Computed values

SnSe(100) [Pnma] with a tetragonal TaO₂(100) overlayer by r²SCAN+rVV10 with HSE06 band edges (remark: this method failed a lab check: a barrier's change between two metals on one substrate) -> Schottky barrier to the conduction band -0.132 eV, Schottky barrier to the valence band 1.12 eV
Mo3Ge on InAlAs2(110) by r²SCAN with HSE06 band edges (remark: this method failed its lab check) -> Schottky barrier to the conduction band 0.53 eV, Schottky barrier to the valence band 0.83 eV
Fm-3m CoSi2(110) on R-3m CdCN2(11-20) by r²SCAN+rVV10 with HSE06 band edges (remark: this method failed a lab check: a barrier's change between two metals on one substrate) -> Schottky barrier to the conduction band 1.63 eV, Schottky barrier to the valence band 1.97 eV
HfTe₂ contact to ML MoSe₂ by r²SCAN+rVV10 with HSE06 band edges (remark: this method failed a lab check: a barrier's change between two contacts, against spectra) -> Schottky barrier to the conduction band 1.04 eV, Schottky barrier to the valence band 0.762 eV
cubic ZnGa₂O₄(110) with a rhombohedral PdCoO₂(011̄2) overlayer by r²SCAN+rVV10 with HSE06 band edges (remark: this method failed a lab check: a barrier's change between two metals on one substrate) -> Schottky barrier to the conduction band 1.27 eV, Schottky barrier to the valence band 3.15 eV
AuGa2 on In2AsP(001) by r²SCAN with HSE06 band edges (remark: this method failed a lab check: a barrier's change between two contacts on one III–V crystal; this method failed a lab check: a barrier's change between two nitrides or other such compounds on Si or Ge) -> Schottky barrier to the conduction band 0.13 eV, Schottky barrier to the valence band 0.62 eV
Nb(100) contact to ML PtS₂ by r²SCAN+rVV10 with HSE06 band edges (remark: the sheet didn't stay whole; this method failed a lab check: a barrier's change between two contacts, against spectra) -> Schottky barrier to the conduction band 2.111 eV, Schottky barrier to the valence band 0.539 eV
amorphous Si0.8Hf0.2O2 on monolayer MoS2 by r²SCAN with hybrid band edges (remark: a learned potential made the glass; this method failed its lab check) -> conduction-band offset ΔEc (Si₀.₈Hf₀.₂O₂ relative to MoS₂) 3.013 eV, valence-band offset ΔEv (hole barrier) 3.854 eV
Ge(110) with an ErAs overlayer by r²SCAN with HSE06 band edges (remark: this method failed its lab check; 4f levels left out) -> Schottky barrier to the conduction band 0.50 eV, Schottky barrier to the valence band 0.16 eV
TiNi2Ga on GaN(0001) by r²SCAN with HSE06 band edges (remark: this method failed its lab check) -> Schottky barrier to the conduction band 1.58 eV, Schottky barrier to the valence band 1.58 eV
orthorhombic InS(100) with a cubic ScS(100) overlayer by r²SCAN+rVV10 with HSE06 band edges (remark: this method failed a lab check: a barrier's change between two metals on one substrate) -> Schottky barrier to the conduction band 0.10 eV, Schottky barrier to the valence band 1.79 eV
cubic CoCr₂O₄(111) with a hexagonal Ti₃Al(0001) overlayer by r²SCAN+rVV10 with HSE06 band edges (remark: this method failed a lab check: a barrier's change between two metals on one substrate) -> Schottky barrier to the conduction band 1.32 eV, Schottky barrier to the valence band 2.53 eV
Si(001) with a PtSi overlayer, with Ga segregation by r²SCAN with HSE06 band edges (remark: this method failed its lab check) -> Schottky barrier to the conduction band 0.80 eV, Schottky barrier to the valence band 0.32 eV
ZnO(0001) with a Mg₃La overlayer by r²SCAN with HSE06 band edges (remark: this method failed its lab check) -> Schottky barrier to the conduction band 0.06 eV, Schottky barrier to the valence band 2.44 eV
hexagonal SrAgP(101̄0) with a cubic Rh(100) overlayer by r²SCAN+rVV10 with HSE06 band edges (remark: this method failed a lab check: a barrier's change between two metals on one substrate) -> Schottky barrier to the conduction band 1.11 eV, Schottky barrier to the valence band -0.16 eV
P42/mnm MoO2(001) on P3121 GaAsO4(01-12) by r²SCAN+rVV10 with HSE06 band edges (remark: this method failed a lab check: a barrier's change between two metals on one substrate) -> Schottky barrier to the conduction band 1.56 eV, Schottky barrier to the valence band 3.75 eV